{"formula": "ZnO(0001)A with a LaSn3(111) overlayer", "xc": "r²SCAN+rVV10", "remark": "this method failed a lab check: work of separation", "ideal work of separation (W_sep) [J/m²]": 2.54}